DFT results

[r²SCAN+rVV10] BiAuO(SO4) [P-1, No. 2]: unit cell volume (Z = 2) = 252.3 Å³
[r2SCAN meta-GGA] molybdenum nickel phosphide Mo2NiP [P2_1/m, No. 11]: unit cell volume = 107.4 Å³, number of formula units Z = 2
[PET-MAD-S 1.6 (machine-learned potential)] Ga2AlAsSb2 [P3m1]: unit cell volume (6 atoms) = 162.4 Å³, volume per atom = 27.07 Å³
[SevenNet-l3i5 (machine-learned potential)] lanthanum aluminum indium oxide LaAlIn2O6 [R-3, No. 148]: unit cell volume (hexagonal axes) = 427.7 Å³, number of formula units Z = 3, volume per atom = 14.26 Å³
[r²SCAN+D4] A-type dipraseodymium trioxide [P-3m1, No. 164]: unit cell volume (5 atoms) = 79.40 Å³, volume per atom = 15.88 Å³
[PET-OMAD-S (machine-learned potential)] niobium aluminum carbide Nb4AlC3 [P6_3/mmc, No. 194]: unit cell volume = 203.9 Å³, number of atoms in the cell = 16
[PET-OMAD-S (machine-learned potential)] ordered CsGeCl2.5Br0.5 [Cmmm, No. 65]: unit cell volume (20 atoms) = 581.0 Å³, volume per atom = 29.05 Å³
[HSE06 hybrid DFT] Ti3SnO8 [Cmmm]: unit cell volume (Z = 2) = 257.5 Å³
[r2SCAN meta-GGA] LiErNiSn intermetallic [F-43m, No. 216]: unit cell volume (Z = 4) = 271.3 Å³, volume per atom = 16.96 Å³
[r2SCAN meta-GGA] NbAl4 [Cm]: unit cell volume (Z = 6) = 502.6 Å³, volume per atom = 16.75 Å³
[GGA-PBEsol] GaAlNP [P3m1]: unit cell volume (4 atoms) = 61.72 Å³, volume per atom = 15.43 Å³
[r²SCAN+rVV10] SBr3Cl [Pc, No. 7]: unit cell volume = 302.0 Å³, number of atoms in the cell = 10, volume per atom = 30.20 Å³
[DFT-LDA] NaLiTe [P4/nmm]: unit cell volume (6 atoms) = 139.7 Å³
[r²SCAN+D3(BJ)] Hf3SnSe2S6 [C2/m, No. 12]: unit cell volume = 564.7 Å³, number of formula units Z = 2, volume per atom = 23.53 Å³
[GGA-PBEsol] manganese monotelluride [P6_3/mmc, No. 194] (remark: not the ground state): unit cell volume (Z = 2) = 83.38 Å³
[r2SCAN meta-GGA] rubidium silver bismuth fluoride RbAgBiF5 [C2/c, No. 15]: unit cell volume = 634.2 Å³, number of atoms in the cell = 32, volume per atom = 19.82 Å³
[optB88-vdW] hafnium copper germanide HfCuGe [P6_3/mmc, No. 194]: unit cell volume (6 atoms) = 97.24 Å³
[HSE06 hybrid DFT] ScCoZn intermetallic [Imma, No. 74]: unit cell volume = 177.3 Å³, number of atoms in the cell = 12, volume per atom = 14.77 Å³
[r2SCAN meta-GGA] Y2Tc3Ga intermetallic [P6_3/mmc, No. 194]: unit cell volume (Z = 2) = 220.3 Å³
[PET-MAD-S 1.6 (machine-learned potential)] yttrium scandium phosphide YSc5P6 [C2/m, No. 12]: unit cell volume (24 atoms) = 468.9 Å³, volume per atom = 19.54 Å³
[MACE-MPA-0 (machine-learned potential)] Ta3FeNi intermetallic [Cmme, No. 67]: unit cell volume (Z = 8) = 613.2 Å³
[PET-OMat-S (machine-learned potential)] nickel iron boride NiFe7B4 [Cmm2, No. 35]: unit cell volume (24 atoms) = 216.2 Å³
[HSE06 hybrid DFT] RuAuF6 [R-3] (remark: not the ground state): unit cell volume (hexagonal axes) = 419.9 Å³, number of atoms in the cell = 24
[PET-OMat-S (machine-learned potential)] PtCo5Al6 [Cmmm]: unit cell volume (Z = 2) = 292.0 Å³
[r2SCAN meta-GGA] Sc5TiAl6 intermetallic [Immm, No. 71]: unit cell volume = 446.6 Å³, number of atoms in the cell = 24
[r²SCAN+rVV10] NaZr2Se3Br3 [P31m, No. 157]: unit cell volume = 253.5 Å³, number of formula units Z = 1, volume per atom = 28.17 Å³
[MACE-MPA-0 (machine-learned potential)] Hf3Zr2Mn [Cmmm]: unit cell volume (12 atoms) = 244.6 Å³
[r2SCAN meta-GGA] Zn3Rh2GeO8 [C2/m, No. 12]: unit cell volume = 300.4 Å³, number of atoms in the cell = 28
[PET-OMAD-S (machine-learned potential)] 3R-silver indium oxide: unit cell volume (hexagonal axes) = 176.1 Å³, number of formula units Z = 3, volume per atom = 14.68 Å³
[r2SCAN meta-GGA] InGa4BAs6 [P3m1, No. 156]: unit cell volume = 266.2 Å³, number of formula units Z = 1, volume per atom = 22.18 Å³
[GGA-PBE] Co2AlO4 spinel: unit cell volume = 561.8 Å³, number of formula units Z = 8
[PET-OMat-S (machine-learned potential)] HfCrN2 [P-3m1]: unit cell volume = 42.73 Å³, number of formula units Z = 1